compound; symmetry; system; theory; remark; result; experiment
Ti3Ta2Nb2; C2/m; -; r2SCAN; -; "G-modulus 41.5 GPa; Young's modulus 114 GPa; Poisson's ratio (μ) 0.37; D_calc 9.30 g/cm³; B 148 GPa; universal anisotropic index 0.32"; -
orthorhombic CaHfO3; -; -; r2SCAN; without LO-TO splitting; highest optical phonon frequency at Γ 794 cm-1; -
Cu3BS3; Pnma; sulfur-site phosphorus (P_S); r2SCAN+rVV10, against HSE06's band edges; -; "acceptor charge transition level referenced to the VBM 0.08 eV; trap depth of the deepest defect level, relative to the nearest band edge 0.08 eV"; -
a-Hf0.59La0.24Al0.17O1.795; -; -; r2SCAN+rVV10; a learned potential made the glass; "average Z*(Al) 2.94 e; average Z*(Hf) 4.79 e; average Z*(La) 4.19 e; average Z*(O) -2.41 e"; -
a-Si0.79Ge0.21O2; -; -; r2SCAN; a learned potential made the glass; dielectric constant κ (static) 4.204; -
Mg4ZnGa intermetallic; -; (110)-oriented slab, about 12 Å thick, with In for the outermost Ga; HSE06; -; theoretical bandgap energy 0.00 eV; -
Zn2Sn2PSb3; C2; Ga substituting for Sn, 1 in 8; HSE06; -; "theoretical maximum gap around the Fermi energy 0.584 eV; theoretical energy of the lowest unoccupied state relative to the highest occupied state 0.000 eV"; -
barium tantalum fluoride BaTaF7; Pa-3; interstitial hydrogen (H_i); DD-RSH-CAM; -; "transition level ε(+/-) measured from the VBM 8.77 eV; transition level ε(+/-) measured down from the CBM 2.94 eV"; -
mercury zinc telluride Hg3ZnTe4; Amm2; at 2 GPa; LDA; -; lowest zone-centre optic mode frequency (negative when imaginary) 10.04 cm-1; -
VRh3(110) (Pm-3m) on a CuAlS2(110) (I-42d) substrate; -; -; r2SCAN+rVV10; this method failed a lab check: work of separation; interfacial work of separation 2.86 J/m^2; -
gallium chromium oxide Ga4Cr2O9; P-3c1; -; r2SCAN+U shifted to the HSE06 gap; -; "static refractive index n(0) 2.01; clamped-ion dielectric permittivity ε(∞) 4.05; 589 nm refractive index 2.05; long-wavelength Δn 0.019; optical anisotropy Δn (589 nm) 0.020; νd 39"; -
wurtzite ZnSe; P63mc; -; evGW0@r2SCAN; -; theoretical bandgap energy 2.74 eV; band gap = 2.8 eV (wurtzite)